DFT results

RPA@r²SCAN gives Zr2MnCu (I4/mmm) an energy difference ΔE with respect to the P4/mmm arrangement having 33% dissimilar-atom pairs of 19.53 meV per atom.